Calculated properties

RhSrTeO6 (P-31c) by r2SCAN -> Cv(50 K) 27.9 J/(mol K), Cv(100 K) 69.3 J/(mol K), Cv(200 K) 130.5 J/(mol K), Cv(298 K) 167.4 J/(mol K), Cv(600 K) 206.1 J/(mol K), Cv(1000 K) 217.8 J/(mol K)
MnI2 (P-3m1) by r²SCAN+U+rVV10 -> Cv(50 K) 42.0 J/(mol K), Cv(100 K) 62.7 J/(mol K), Cv(200 K) 71.4 J/(mol K), Cv(298 K) 73.2 J/(mol K), Cv(600 K) 74.4 J/(mol K), Cv(1000 K) 74.7 J/(mol K)
Bi12MnO20 (C2) by r²SCAN+U -> Cv(50 K) 221 J/(mol K), Cv(100 K) 396 J/(mol K), Cv(200 K) 597 J/(mol K), Cv(298 K) 693 J/(mol K), Cv(600 K) 785 J/(mol K), Cv(1000 K) 808 J/(mol K)
Ca3SrS4 (Cmmm) by r2SCAN -> Cv(50 K) 37.6 J/(mol K), Cv(100 K) 112.8 J/(mol K), Cv(200 K) 169.6 J/(mol K), Cv(298 K) 185.6 J/(mol K), Cv(600 K) 196.0 J/(mol K), Cv(1000 K) 198.4 J/(mol K)
YHf3N4 (P63/mmc) by r2SCAN -> Cv(50 K) 30.4 J/(mol K), Cv(100 K) 73.6 J/(mol K), Cv(200 K) 129.6 J/(mol K), Cv(298 K) 159.2 J/(mol K), Cv(600 K) 188.0 J/(mol K), Cv(1000 K) 195.2 J/(mol K)
LaHfNbO6 (P-31c) by r2SCAN -> Cv(50 K) 36.0 J/(mol K), Cv(100 K) 77.4 J/(mol K), Cv(200 K) 140.4 J/(mol K), Cv(298 K) 174.6 J/(mol K), Cv(600 K) 208.8 J/(mol K), Cv(1000 K) 218.7 J/(mol K)
ErCl3 (C2/m) by r²SCAN+rVV10 -> Cv(50 K) 36.8 J/(mol K), Cv(100 K) 65.2 J/(mol K), Cv(200 K) 87.6 J/(mol K), Cv(298 K) 94.0 J/(mol K), Cv(600 K) 98.4 J/(mol K), Cv(1000 K) 99.2 J/(mol K); vs expt.: heat capacity 100 J/(mol K) (298 K)
NaBa4CuO10C2 (I-42m) by r2SCAN -> Cv(50 K) 92 J/(mol K), Cv(100 K) 193 J/(mol K), Cv(200 K) 286 J/(mol K), Cv(298 K) 333 J/(mol K), Cv(600 K) 400 J/(mol K), Cv(1000 K) 428 J/(mol K)